Computed values

We ran mBEEF on SrCaAl2Si2O8F2 in C2 and found that its unit cell volume is 359.4 Å³ and its number of formula units Z is 2.

When KAs4O6Br in P6/mmm is calculated with vdW-DF-cx, the unit cell volume (12 atoms) is 214.4 Å³ and the volume per atom is 17.87 Å³.

When Ba2AuO4 (barium gold oxide) in I4/mmm is calculated with r2SCAN, the cell volume (Z = 2) is 229.2 Å³.

When SrS2 (strontium sulfide) in I4/mcm is calculated with LDA, the conventional cell volume is 269.2 Å³ and the number of formula units Z is 4.

We ran MEAM (force field) on the Co-Pd compound CoPd in C2/m and found that its unit cell volume is 103.5 Å³ and its number of formula units Z is 4.

When Sc2TaC2 in P3m1 is calculated with r2SCAN, the cell volume (Z = 1) is 73.15 Å³ and the volume per atom is 14.63 Å³.

We ran LDA on TiMo2S4 (titanium molybdenum sulfide) in C2/m and found that its cell volume V is 217.6 Å³ and its number of atoms in the cell is 14.

We ran r2SCAN on hcp Mg in P63/mmc and found that its conventional cell volume is 45.18 Å³ and its number of atoms in the cell is 2.

When HfTi3N2 (hafnium titanium nitride) in Imma is calculated with r2SCAN, the conventional cell volume is 313.7 Å³ and the number of formula units Z is 4.

We ran HSE06 on the Rh-Co-Ru-Al compound Rh2CoRuAl4 in R-3m and found that its unit cell volume (hexagonal axes) is 302.9 Å³ and its number of formula units Z is 3.

We ran r2SCAN on DyCuSb2 (dysprosium copper antimonide) in P4/nmm and found that its unit cell volume (Z = 2) is 181.4 Å³ and its volume per atom is 22.67 Å³.

When the Cs-Au-Ga compound CsAu9Ga16 in P4/mmm is calculated with r2SCAN+rVV10, the unit cell volume (26 atoms) is 523.1 Å³ and the volume per atom is 20.12 Å³.

We ran PBEsol on the Ti-Pt-Cu compound TiPt2Cu in I4/mmm and found that its conventional cell volume is 112.0 Å³, its number of formula units Z is 2 and its volume per atom is 13.99 Å³.

When In3AlB2N6 in Cm is calculated with LDA, the unit cell volume is 270.1 Å³ and the number of atoms in the cell is 24.

When CuCNSe in P63mc is calculated with PBEsol, the volume of the conventional unit cell (8 atoms) is 153.8 Å³ and the volume per atom is 19.22 Å³.

We ran PBEsol on the Ba-Ni-Pt compound Ba8NiPt3 in R-3m and found that its unit cell volume (hexagonal axes) is 1507 Å³, its number of formula units Z is 3 and its volume per atom is 41.86 Å³.